According to r2SCAN, Al4Au4Y3 [Immm] has a states at Fermi level with spin-orbit coupling of 0.47 per eV per atom.
At the r2SCAN+rVV10 level, Bi3Pd4Sr2Sb [P-4m2] shows a states at Fermi level with spin-orbit coupling of 0.45 per eV per atom.